DFT results

Cmc21 Si2N2O(110) on P21/c Bi2O3(010) by r2SCAN+rVV10 with HSE06 band edges => valence band lineup (Si2N2O measured from Bi2O3) -1.00 eV
P42/mnm MgF2(101) on P42/mnm GeO2(100) by r2SCAN+rVV10 with HSE06 band edges => valence band lineup (MgF2 measured from GeO2) -2.79 eV, conduction band lineup (MgF2 measured from GeO2) 3.09 eV
Pna21 MgGeN2(010) on F-43m AlP(110) by r2SCAN+rVV10 with HSE06 band edges => valence band lineup (MgGeN2 measured from AlP) -0.95 eV, conduction band lineup (MgGeN2 measured from AlP) 0.95 eV
LaCuOS(001) (P4/nmm)/BaHBr(001) (P4/nmm) stack by r2SCAN+rVV10 with HSE06 band edges => valence band lineup (LaCuOS measured from BaHBr) 1.61 eV, conduction band lineup (LaCuOS measured from BaHBr) 0.38 eV
BaTe2(112) (I4/mcm)/InSe(0001) (P63/mmc) stack by r2SCAN+rVV10 with HSE06 band edges => valence band lineup (BaTe2 measured from InSe) 1.31 eV, conduction band lineup (BaTe2 measured from InSe) 1.27 eV
F-43m ZnSe(100) on P63/mmc WSe2(0001), fit 2 by r2SCAN+rVV10 with HSE06 band edges => valence band lineup (ZnSe measured from WSe2) -0.215 eV, conduction band lineup (ZnSe measured from WSe2) 0.711 eV
I-42d ZnSnP2(101) on I-42d CuInSe2(101), fit 2 by r2SCAN+rVV10 with HSE06 band edges (remark: this method missed its lab check) => valence band lineup (ZnSnP2 measured from CuInSe2) 0.28 eV, conduction band lineup (ZnSnP2 measured from CuInSe2) 1.26 eV
Rb2TeCl6(111) (Fm-3m)/HfO2(101) (P42/nmc) stack by r2SCAN+rVV10 with HSE06 band edges => valence band lineup (Rb2TeCl6 measured from HfO2) 0.361 eV, conduction band lineup (Rb2TeCl6 measured from HfO2) -2.87 eV
Ga2O3(100) (C2/m)/TiNiSn(100) (F-43m) stack by r2SCAN+rVV10 with HSE06 band edges => valence band lineup (Ga2O3 measured from TiNiSn) -3.36 eV, conduction band lineup (Ga2O3 measured from TiNiSn) 0.21 eV
Fd-3m Si(100) on Pca21 PtGeSe(010) by r2SCAN+rVV10 with HSE06 band edges => valence band lineup (Si measured from PtGeSe) 0.357 eV, conduction band lineup (Si measured from PtGeSe) 0.575 eV
Ba4Sb2O(001) (I4/mmm)/InP(100) (F-43m) stack by r2SCAN+rVV10 with HSE06 band edges => valence band lineup (Ba4Sb2O measured from InP) 0.71 eV, conduction band lineup (Ba4Sb2O measured from InP) 0.29 eV
HoNiSb(110) (F-43m)/GeSe(001) (Pnma) stack by r2SCAN+rVV10 with HSE06 band edges (remark: 4f levels left out) => valence band lineup (HoNiSb measured from GeSe) -0.06 eV, conduction band lineup (HoNiSb measured from GeSe) -0.98 eV
HgCdTe2(100) (P-4m2) [zincblende (110)]/K2HgO2(001) (I4/mmm) stack by r2SCAN+rVV10 with HSE06 band edges => valence band lineup (HgCdTe2 measured from K2HgO2) -0.30 eV, conduction band lineup (HgCdTe2 measured from K2HgO2) -3.15 eV
P-3m1 MgCl2(0001) on Fd-3m Si(110) by r2SCAN+rVV10 with HSE06 band edges => valence band lineup (MgCl2 measured from Si) -3.74 eV, conduction band lineup (MgCl2 measured from Si) 2.14 eV
C2/c Li3TaO4(001) on Fm-3m SrF2(110) by r2SCAN+rVV10 with HSE06 band edges => valence band lineup (Li3TaO4 measured from SrF2) 2.50 eV, conduction band lineup (Li3TaO4 measured from SrF2) -0.41 eV
MgSiAs2(001) (I-42d)/InGaP2(001) (P-4m2) [zincblende (100)] stack, lattice match 3 by r2SCAN+rVV10 (remark: not checked against measurements) => valence band lineup (MgSiAs2 measured from InGaP2) 0.07 eV, conduction band lineup (MgSiAs2 measured from InGaP2) 0.14 eV